Zr4IrSi (space group P4/mcc) by r²SCAN -> energy above the ground-state hull 76 meV/atom, cohesive energy of the solid 6.48 eV per atom, electronic density of states at the Fermi level N(EF) 1.07 per eV per atom, unenhanced Sommerfeld coefficient γ 15.18 mJ/(mol K²), ρ_calc 8.14 g/cm^3, DFT+SOC formation energy -0.727 eV per atom
Ni5Pt (space group P4/mmm) by r²SCAN -> energy above the ground-state hull 62 meV/atom, cohesive energy of the solid 4.82 eV per atom, electronic density of states at the Fermi level N(EF) 1.30 per eV per atom, unenhanced Sommerfeld coefficient γ 18.36 mJ/(mol K²), ρ_calc 11.77 g/cm^3, DFT+SOC formation energy 0.004 eV per atom
TaNbRhIr (space group I-4m2) by r²SCAN -> energy above the ground-state hull 39 meV/atom, cohesive energy of the solid 7.30 eV per atom, electronic density of states at the Fermi level N(EF) 0.68 per eV per atom, unenhanced Sommerfeld coefficient γ 6.36 mJ/(mol K²), ρ_calc 15.02 g/cm^3, DFT+SOC formation energy -0.564 eV per atom
Ba2SrPd4Bi3 (space group P-4m2) by r2SCAN+rVV10 -> energy above the ground-state hull 40 meV/atom, cohesive energy of the solid 3.92 eV per atom, electronic density of states at the Fermi level N(EF) 0.46 per eV per atom, unenhanced Sommerfeld coefficient γ 10.8 mJ/(mol K²), ρ_calc 8.73 g/cm^3, DFT+SOC formation energy -0.708 eV per atom
PaU3S4 (space group R-3m) by r²SCAN -> energy above the ground-state hull 0.0 meV/atom, cohesive energy of the solid 6.09 eV per atom, electronic density of states at the Fermi level N(EF) 0.81 per eV per atom, unenhanced Sommerfeld coefficient γ 15.20 mJ/(mol K²), ρ_calc 10.41 g/cm^3, DFT+SOC formation energy -1.760 eV per atom
Hf2ZrNiIr2Al3 (space group Amm2) by r²SCAN -> energy above the ground-state hull 9 meV/atom, cohesive energy of the solid 6.25 eV per atom, electronic density of states at the Fermi level N(EF) 0.42 per eV per atom, unenhanced Sommerfeld coefficient γ 8.91 mJ/(mol K²), ρ_calc 10.81 g/cm^3, DFT+SOC formation energy -0.907 eV per atom
Mg3Rh5B2 (space group P4/mbm) by r²SCAN -> energy above the ground-state hull 0.0 meV/atom, cohesive energy of the solid 5.07 eV per atom, electronic density of states at the Fermi level N(EF) 0.29 per eV per atom, unenhanced Sommerfeld coefficient γ 6.8 mJ/(mol K²), ρ_calc 7.78 g/cm^3
Sr3IrC4 (space group C2/m) by r²SCAN -> energy above the ground-state hull 0.0 meV/atom, cohesive energy of the solid 5.61 eV per atom, electronic density of states at the Fermi level N(EF) 0.29 per eV per atom, unenhanced Sommerfeld coefficient γ 5.44 mJ/(mol K²), ρ_calc 5.53 g/cm^3, DFT+SOC formation energy -0.231 eV per atom
RbOsIrP2 (space group I-4m2) by r²SCAN -> energy above the ground-state hull 0.0 meV/atom, cohesive energy of the solid 5.21 eV per atom, electronic density of states at the Fermi level N(EF) 0.24 per eV per atom, unenhanced Sommerfeld coefficient γ 2.85 mJ/(mol K²), ρ_calc 8.18 g/cm^3, DFT+SOC formation energy -0.630 eV per atom
Sc6Sn2Sb (space group P-62m) by r²SCAN -> energy above the ground-state hull 58 meV/atom, cohesive energy of the solid 4.38 eV per atom, electronic density of states at the Fermi level N(EF) 0.78 per eV per atom, unenhanced Sommerfeld coefficient γ 16.65 mJ/(mol K²), ρ_calc 4.86 g/cm^3, DFT+SOC formation energy -0.690 eV per atom
Sc5Ru6Al (space group Immm) by r²SCAN -> energy above the ground-state hull 9 meV/atom, cohesive energy of the solid 5.70 eV per atom, electronic density of states at the Fermi level N(EF) 0.78 per eV per atom, unenhanced Sommerfeld coefficient γ 22.2 mJ/(mol K²), ρ_calc 7.53 g/cm^3
Sr3Pd4Si2 (space group C2/m) by r²SCAN -> energy above the ground-state hull 34 meV/atom, cohesive energy of the solid 4.19 eV per atom, electronic density of states at the Fermi level N(EF) 0.49 per eV per atom, unenhanced Sommerfeld coefficient γ 10.35 mJ/(mol K²), ρ_calc 5.95 g/cm^3
Ca2NiSn8 (space group P4/mmm) by r²SCAN -> energy above the ground-state hull 97 meV/atom, cohesive energy of the solid 3.41 eV per atom, electronic density of states at the Fermi level N(EF) 0.36 per eV per atom, unenhanced Sommerfeld coefficient γ 9.3 mJ/(mol K²), ρ_calc 6.61 g/cm^3, DFT+SOC formation energy -0.240 eV per atom
YMgAu4Ga2 (space group R-3m) by r²SCAN -> energy above the ground-state hull 55 meV/atom, cohesive energy of the solid 3.70 eV per atom, electronic density of states at the Fermi level N(EF) 0.33 per eV per atom, unenhanced Sommerfeld coefficient γ 6.32 mJ/(mol K²), ρ_calc 11.58 g/cm^3, DFT+SOC formation energy -0.555 eV per atom
Mn2VGe (space group P4/mmm) by r²SCAN -> energy above the ground-state hull 8 meV/atom, cohesive energy of the solid 3.99 eV per atom, electronic density of states at the Fermi level N(EF) 0.45 per eV per atom, unenhanced Sommerfeld coefficient γ 4.24 mJ/(mol K²), ρ_calc 6.88 g/cm^3
La3Cu2Au (space group P-3m1) by r²SCAN -> energy above the ground-state hull 63 meV/atom, cohesive energy of the solid 4.18 eV per atom, electronic density of states at the Fermi level N(EF) 0.73 per eV per atom, unenhanced Sommerfeld coefficient γ 10.38 mJ/(mol K²), ρ_calc 8.09 g/cm^3, DFT+SOC formation energy -0.360 eV per atom
Zr3Rh4Zn (space group R-3m) by r²SCAN -> energy above the ground-state hull 55 meV/atom, cohesive energy of the solid 5.84 eV per atom, electronic density of states at the Fermi level N(EF) 0.80 per eV per atom, unenhanced Sommerfeld coefficient γ 15.04 mJ/(mol K²), ρ_calc 9.34 g/cm^3
Ni2CrS4 (space group Imma) by r²SCAN -> energy above the ground-state hull 20 meV/atom, cohesive energy of the solid 4.19 eV per atom, electronic density of states at the Fermi level N(EF) 0.36 per eV per atom, unenhanced Sommerfeld coefficient γ 5.95 mJ/(mol K²), ρ_calc 4.43 g/cm^3
Sc2Co3Si (space group R-3m) by r²SCAN -> energy above the ground-state hull 37 meV/atom, cohesive energy of the solid 4.98 eV per atom, electronic density of states at the Fermi level N(EF) 0.53 per eV per atom, unenhanced Sommerfeld coefficient γ 7.56 mJ/(mol K²), ρ_calc 5.95 g/cm^3
Hg6As2IBr2 (space group P-1) by r2SCAN+rVV10 -> energy above the ground-state hull 118 meV/atom, cohesive energy of the solid 1.50 eV per atom, electronic density of states at the Fermi level N(EF) 0.13 per eV per atom, unenhanced Sommerfeld coefficient γ 3.4 mJ/(mol K²), ρ_calc 8.01 g/cm^3, DFT+SOC formation energy -0.137 eV per atom
Ca3Bi5 (space group I-4m2) by r2SCAN+rVV10 -> energy above the ground-state hull 90 meV/atom, cohesive energy of the solid 3.05 eV per atom, electronic density of states at the Fermi level N(EF) 0.43 per eV per atom, unenhanced Sommerfeld coefficient γ 8.08 mJ/(mol K²), ρ_calc 7.95 g/cm^3, DFT+SOC formation energy -0.617 eV per atom
Ba4ONF2 (space group P2/m) by r²SCAN -> energy above the ground-state hull 69 meV/atom, cohesive energy of the solid 4.60 eV per atom, electronic density of states at the Fermi level N(EF) 0.25 per eV per atom, unenhanced Sommerfeld coefficient γ 4.64 mJ/(mol K²), ρ_calc 5.84 g/cm^3
CrMnIrSi (space group F-43m) by r²SCAN -> energy above the ground-state hull 71 meV/atom, cohesive energy of the solid 5.09 eV per atom, electronic density of states at the Fermi level N(EF) 0.35 per eV per atom, unenhanced Sommerfeld coefficient γ 3.32 mJ/(mol K²), ρ_calc 10.64 g/cm^3, DFT+SOC formation energy -0.459 eV per atom
Zr2NiP (space group Amm2) by r²SCAN -> energy above the ground-state hull 17 meV/atom, cohesive energy of the solid 5.92 eV per atom, electronic density of states at the Fermi level N(EF) 0.68 per eV per atom, unenhanced Sommerfeld coefficient γ 6.44 mJ/(mol K²), ρ_calc 6.77 g/cm^3
Ni2IrPdAl4 (space group R-3m) by r²SCAN -> energy above the ground-state hull 37 meV/atom, cohesive energy of the solid 5.15 eV per atom, electronic density of states at the Fermi level N(EF) 0.32 per eV per atom, unenhanced Sommerfeld coefficient γ 6.16 mJ/(mol K²), ρ_calc 8.43 g/cm^3, DFT+SOC formation energy -0.785 eV per atom
CaYRh4Ge4 (space group P4/mmm) by r²SCAN -> energy above the ground-state hull 3 meV/atom, cohesive energy of the solid 5.26 eV per atom, electronic density of states at the Fermi level N(EF) 0.40 per eV per atom, unenhanced Sommerfeld coefficient γ 9.5 mJ/(mol K²), ρ_calc 7.83 g/cm^3
Mn2Ni3Ge (space group R-3m) by r²SCAN -> energy above the ground-state hull 9 meV/atom, cohesive energy of the solid 4.35 eV per atom, electronic density of states at the Fermi level N(EF) 0.62 per eV per atom, unenhanced Sommerfeld coefficient γ 8.82 mJ/(mol K²), ρ_calc 7.92 g/cm^3
CaAu3Bi (space group Cmcm) by r²SCAN -> energy above the ground-state hull 81 meV/atom, cohesive energy of the solid 3.36 eV per atom, electronic density of states at the Fermi level N(EF) 0.43 per eV per atom, unenhanced Sommerfeld coefficient γ 5.05 mJ/(mol K²), ρ_calc 11.9 g/cm^3, DFT+SOC formation energy -0.409 eV per atom
Ge64O (space group P-43m) by r²SCAN -> energy above the ground-state hull 58 meV/atom, cohesive energy of the solid 3.85 eV per atom, electronic density of states at the Fermi level N(EF) 0.19 per eV per atom, unenhanced Sommerfeld coefficient γ 29.2 mJ/(mol K²), ρ_calc 5.27 g/cm^3
K2AgCuBr5 (space group Cmc21) by r2SCAN+U+rVV10 -> energy above the ground-state hull 33 meV/atom, electronic density of states at the Fermi level N(EF) 0.60 per eV per atom, unenhanced Sommerfeld coefficient γ 12.78 mJ/(mol K²), ρ_calc 4.22 g/cm^3
Sc6Te2Se (space group C2/m) by r²SCAN -> energy above the ground-state hull 28 meV/atom, cohesive energy of the solid 4.47 eV per atom, electronic density of states at the Fermi level N(EF) 0.59 per eV per atom, unenhanced Sommerfeld coefficient γ 12.42 mJ/(mol K²), ρ_calc 4.89 g/cm^3, DFT+SOC formation energy -0.994 eV per atom
MnPd2Cu (space group I4/mmm) by r²SCAN -> energy above the ground-state hull 11 meV/atom, cohesive energy of the solid 4.18 eV per atom, electronic density of states at the Fermi level N(EF) 0.35 per eV per atom, unenhanced Sommerfeld coefficient γ 3.28 mJ/(mol K²), ρ_calc 9.79 g/cm^3